Simulation summary

Q: What does PBEsol give for Cu2Ni5 (space group C2/m, #12)?
A: The conventional cell volume (14 atoms) is 148.7 Å³ and the volume per atom is 10.62 Å³.

Task: estimate the r2SCAN result for PdCdSb (space group F-43m, #216).
Answer: unit cell volume 262.7 Å³ and number of atoms in the cell 12

Task: estimate the PBEsol result for Mg3GaN (space group Pm-3m).
Answer: unit-cell volume (5 atoms) 77.35 Å³ and volume per atom 15.47 Å³

Task: estimate the r2SCAN result for CdZnTe2 (space group P3m1, #156).
Answer: volume of the unit cell 382.3 Å³ and number of formula units Z 3

Task: estimate the r2SCAN result for zinc chromite (space group I41/amd, #141).
Answer: unit cell volume 287.6 Å³ and number of formula units Z 4

Q: What does LDA give for Pt3Zn (space group P-6m2, #187)?
A: The volume of the conventional unit cell is 56.92 Å³, the number of atoms in the cell is 4 and the volume per atom is 14.23 Å³.

Q: What does PBE0 give for Ba2HfO4 (space group I4/mmm, #139)?
A: The unit cell volume is 233.2 Å³ and the number of atoms in the cell is 14.

Q: What does PET-OMat-S (machine-learned potential) give for Ag3Hg2In3Se8 (space group P-4)?
A: The unit cell volume (16 atoms) is 470.9 Å³.